Computed values

crystal; space group; case; functional; remark; result
monoclinic Ag2GeS3; Cc, #9; germanium vacancy defect, in the growth regime where the defect forms most readily; r2SCAN with HSE06 band edges; -; "charge-state 0 formation energy (EF at the VB maximum) 1.20 eV; charge-state -2 formation energy (EF at the VB maximum) 3.41 eV; charge-state -3 formation energy (EF at the VB maximum) 5.86 eV"
monoclinic Ti2Ni3; C2/m, #12; -; HSEsol; doubtful: it relaxed to a cell whose proportions differ from the given one's by over 8%; mean atomic volume 12.2 Å3/atom
cubic Ho4PdGa12; Im-3m, #229; -; r²SCAN; -; "average QTAIM atomic volume of Ho 16.3 Å3; average QTAIM atomic volume of Pd 20.5 Å3; average QTAIM atomic volume of Ga 18.7 Å3"
VIr2Ni2; C2/m; -; HSE06; -; computed band gap 0.00 eV
Hg2SnSe2; R-3m; -; r2SCAN+rVV10; -; "calculated density 9.04 g/cc; cohesive energy of the solid 2.30 eV per atom; DOS at the Fermi level 0.42 per eV per atom"
triclinic Y18MnMo5O36; P-1, #2; -; r2SCAN+U; -; computed Eg (with SOC) 1.35 eV
hexagonal SrAg5; P6/mmm, #191; -; r²SCAN; -; "VLT (10 nm film) 50 %; hyperbolic bandwidth 0.00 eV; mean imaginary part of the interband dielectric function from 800 to 2500 nm 17"
β-tellurium(VI) oxide; -; +2% [0001] uniaxial strain; r²SCAN; -; "energy relative to the unstrained structure 3.156 meV/atom; σ (uniaxial, tension positive) 4.466 GPa"